DFT results

compound; space group; case; functional; mean-field Curie temperature by the force theorem [K]
Cr2 K1 Se4 Tl1; P2/m; transition: Curie; PBE force theorem, mean field; 233
L10 FeNi; P4/mmm; transition: Curie; PBE force theorem, mean field; 1557